Calculated properties

r2SCAN+rVV10 predicts that TaSe2Br2 (#2) has a formation energy from the elements of -0.8 eV per atom.